DFT results

Ca₄CdO₅ (space group C2/m), sodium atom occupying a calcium lattice site (NaCa); r²SCAN, against HSE06's band edges; dopant acceptor level above the valence-band top 0.79 eV; defect's deepest level, from the nearer band edge 0.79 eV